Computed values

We ran DFT (r2SCAN) on W2Rh4CuNi in P4/nmm, no. 129 and found that its calculated electronic band gap is 0.00 eV.